DFT (r2SCAN) gives Sr3NiO4 in R-3c a formation energy per atom of -2.49 eV atom⁻¹.
DFT (r2SCAN) gives Nb3AuGa2 in Cmmm an unscreened free-carrier plasma energy ħω_p of 4.88 eV, a smallest principal Drude plasma energy ħω_p of 3.44 eV, a lowest plasmon energy of 17.24 eV, a solar absorptance of an opaque sample of 42 %, a luminous transmittance T_lum for a 10 nm thin film of 24 % and a width of the hyperbolic frequency range of 0.00 eV.